Computed values

| Crystal | Symmetry | Case | Theory | Result |
|---|---|---|---|---|
| molybdenum selenide (MoSe₂) | P6₃/mmc | - | r²SCAN+rVV10 | calculated bandgap in the monolayer limit 1.57 eV |
| sodium lithium indium telluride (NaLiIn₂Te₄) | I-4 | +4.5% [001]/[100] shear strain | r2SCAN meta-GGA | lowest zone-centre optic mode frequency (negative when imaginary) 38.25 cm⁻¹; one-third of the trace of the high-frequency dielectric tensor 5.995; n∞ (orientational average) 2.448 |